{"compound": "LaPtSb", "space_group": "No. 194", "method": "r2SCAN+rVV10", "La-site field-gradient asymmetry parameter": 0.00, "zz component of the Sb electric-field-gradient tensor in its principal axis system [×10²¹ V/m²]": -14.7, "Sb-site field-gradient asymmetry parameter": 0.00}
{"compound": "C₉H₁₈N₂O₃S", "space_group": "No. 4", "method": "r2SCAN+rVV10", "average volume of carbon atoms by Bader partitioning [Å3]": 7.8, "average volume of hydrogen atoms by Bader partitioning [Å3]": 6.0, "average volume of oxygen atoms by Bader partitioning [Å3]": 16.9, "average volume of nitrogen atoms by Bader partitioning [Å3]": 12.6, "average volume of sulfur atoms by Bader partitioning [Å3]": 5.3}
{"compound": "Rb₂AgPS₄", "space_group": "No. 2", "system": "electrons in the conduction band", "method": "r2SCAN+SOC", "absolute Seebeck coefficient S(T = 600 K) at doping level N = 1e+18 cm⁻³ [μV K⁻¹]": -667, "absolute Seebeck coefficient S(T = 600 K) at doping level N = 1e+19 cm⁻³ [μV K⁻¹]": -469, "absolute Seebeck coefficient S(T = 600 K) at doping level N = 1e+20 cm⁻³ [μV K⁻¹]": -273, "absolute Seebeck coefficient S(T = 600 K) at doping level N = 1e+21 cm⁻³ [μV K⁻¹]": -96}
{"compound": "a-SiAlOx (Si:Al = 83:17)", "method": "r2SCAN+rVV10", "remark": "a learned potential made the glass", "vibrational specific heat (harmonic, T = 500 K) [J g⁻¹ K⁻¹]": 0.977, "vibrational specific heat (harmonic, T = 600 K) [J g⁻¹ K⁻¹]": 1.04}
{"compound": "InHf₄N₃", "space_group": "No. 194", "method": "r2SCAN meta-GGA", "mean atomic volume [Å3/atom]": 14.1}
{"compound": "Ba₂CaSe", "space_group": "No. 129", "method": "r2SCAN meta-GGA", "ρ [g cm⁻³]": 3.61, "E_compound − E_competing phases [meV per atom]": 84, "cohesion energy [eV per atom]": 3.28, "density of states at the Fermi energy [per eV per atom]": 0.50}
{"compound": "CaFeSn(PO₄)₃", "space_group": "No. 161", "method": "HSE06 hybrid DFT", "high-frequency dielectric constant": 2.83, "index of refraction": 1.68, "n_max − n_min": 0.010, "sub-bandgap reflectance": 0.065, "electronic polarizability [Å³ per formula unit]": 21.4}
{"compound": "Cm AlGa3N4(010) [wurtzite (11-20)] on Immm RbO(011)", "method": "r2SCAN+rVV10 with HSE06 band edges", "VBM of AlGa₃N₄ relative to RbO [eV]": -1.60, "CBM of AlGa₃N₄ relative to RbO [eV]": -1.36}
{"compound": "β-Ti₆Sn₅", "method": "r2SCAN meta-GGA", "K_0 [GPa]": 111}
{"compound": "ZrIr₂Au", "space_group": "No. 123", "method": "PET-OMAD-S (machine-learned potential)", "lowest zone-center optical phonon frequency (negative if imaginary) [1/cm]": 115.8}
{"compound": "TiN(111)/Si(111) interface with P substituted for Si", "system": "2D concentration of 1.95×10¹⁴ atoms per cm²", "method": "r2SCAN meta-GGA", "remark": "an idealized interface; this method failed its lab check", "site energy w.r.t. the main interface site (substitutional, bulk-like Si) [eV]": 0.94, "energy at the substitutional site in the sixth Si atomic layer relative to the main interface site [eV]": 0.71, "dopant energy on the Si lattice site in the third Si atomic layer from the interface, relative to the primary interface site [eV]": 0.15, "energy change on moving the impurity from the main interface site to a substitutional site in the second atomic layer of Si [eV]": 0.24, "energy on the substitutional site in the first atomic layer of Si relative to the main interface site [eV]": 0.00}
{"compound": "Lu2Cu2SrPbS6", "space_group": "Amm2", "system": "-1.5% uniaxial strain along [100]", "method": "HISS", "remark": "doubtful", "electron band mass [m_0]": 0.60}
{"compound": "Ag₂Mg₃Cl₈", "space_group": "No. 12", "method": "r2SCAN shifted to the HSE06 gap", "refractive index at 589 nm nearly normal to the ab plane": 1.76, "refractive index n along [010] at λ = 589 nm": 1.78, "refractive index at 589 nm for light polarized at 9° to a": 1.79}
{"compound": "Rb₄PbP₂Se₈", "space_group": "No. 72", "method": "r2SCAN+rVV10 shifted to the HSE06 gap", "computed onset energy in excess of the band gap E_g [eV]": 0.16, "optical absorption edge at 10 μm⁻¹ (direct transitions only) [eV]": 3.25, "α_dir(589 nm) [per μm]": 0.00, "limiting efficiency of a 0.5-micrometre-thick solar cell based on the direct absorption spectrum [%]": 6.8}
{"compound": "NaLuS₂", "space_group": "No. 166", "system": "S vacancy (V_S)", "method": "DD-RSH-CAM", "remark": "further charges may be stable", "trap level E_t − E_v (2+/+) [eV]": 2.22, "trap depth E_c − E_t (2+/+) [eV]": 1.79, "trap level E_t − E_v (+/0) [eV]": 3.01, "trap depth E_c − E_t (+/0) [eV]": 1.00}
{"compound": "CaAg2SiTe4", "space_group": "I222", "method": "HSE06 hybrid DFT", "computed band gap including spin-orbit coupling [eV]": 0.12}